crystal	symmetry	theory	result
V2O3	P21/c	r2SCAN+U	magnetic moment 0.00 μ_B/atom
Cu1 La1 Pd1 Sb2	P4/nmm, #129	DFT (r2SCAN)	ε″ (interband, 3 eV) 12; ε″ (interband, 5 eV) 7.8
Al1 B1 Cr1	Cmcm, #63	DFT (r2SCAN)	ρ 4.92 g/cm^3; E_compound − E_competing phases 0 meV/atom; E_coh 4.74 eV/atom; density of states at the Fermi level 0.27 per eV per atom
silicon(001) contacted by dihafnium silicide, with Ag segregated at the interface	-	DFT (r2SCAN)	interface energy 1.17 J m-2
Fe8 Mn1 Sb8 Ta6 Ti1	F-43m, #216	DFT (r2SCAN)	ρ 10.47 g/cm^3; E_compound − E_competing phases 51 meV/atom; E_coh 4.88 eV/atom; density of states at the Fermi level 0.36 per eV per atom
ordered YSc0.5In0.5N2	Pmmm, #47	DFT (PBEsol)	E_form -1.37 eV/atom
ordered Zr2.5Ti2.5Sn3	Amm2, #38	DFT (r2SCAN)	⟨q_Bader⟩(Zr) 1.04 e; ⟨q_Bader⟩(Ti) 1.00 e; ⟨q_Bader⟩(Sn) -1.69 e
Br5 Cl1 Cs2 Li4	I-42m, #121	PET-MAD-S 1.6 (machine-learned potential)	atomic volume 29.1 Å³ per atom